Within r2SCAN+U, SrV4O9 (P4/n) (temperature: 300) (remark: without scattering by spins) is found to have a r2SCAN+U Boltzmann-transport lattice thermal conductivity κl along the highest-κ direction at 300 K of 9.22 W/m-K, a directionally averaged isotopically pure lattice thermal conductivity κ_lat at 300 K from the Boltzmann transport equation with r²SCAN+U of 7.39 W/m-K, a r2SCAN+U phonon thermal conductivity in the a direction at 300 K from Boltzmann transport theory of 9.22 W/m-K, a r2SCAN+U phonon thermal conductivity in the b direction at 300 K from the Boltzmann transport equation of 9.22 W/m-K and a c-axis lattice thermal conductivity at 300 K from the Boltzmann transport equation with r2SCAN+U of 3.61 W/m-K. Ni3O4 (Cmmm) (temperature: 300) was studied in r2SCAN+U (remark: without scattering by spins), where its r2SCAN+U Boltzmann-transport lattice thermal conductivity κl along the highest-κ direction at 300 K equals 35.48 W/m-K, its directionally averaged isotopically pure lattice thermal conductivity κ_lat at 300 K from the Boltzmann transport equation with r²SCAN+U equals 24.67 W/m-K, its r2SCAN+U phonon thermal conductivity in the a direction at 300 K from Boltzmann transport theory equals 17.45 W/m-K, its r2SCAN+U phonon thermal conductivity in the b direction at 300 K from the Boltzmann transport equation equals 18.20 W/m-K and its c-axis lattice thermal conductivity at 300 K from the Boltzmann transport equation with r2SCAN+U equals 35.48 W/m-K. KCoO2 (P4/nmm) (temperature: 300) was studied in r2SCAN+U+rVV10 (remark: without scattering by spins), where its r2SCAN+U Boltzmann-transport lattice thermal conductivity κl along the highest-κ direction at 300 K equals 11.08 W/m-K, its directionally averaged isotopically pure lattice thermal conductivity κ_lat at 300 K from the Boltzmann transport equation with r²SCAN+U equals 9.40 W/m-K, its r2SCAN+U phonon thermal conductivity in the a direction at 300 K from Boltzmann transport theory equals 11.08 W/m-K, its r2SCAN+U phonon thermal conductivity in the b direction at 300 K from the Boltzmann transport equation equals 11.08 W/m-K and its c-axis lattice thermal conductivity at 300 K from the Boltzmann transport equation with r2SCAN+U equals 5.85 W/m-K.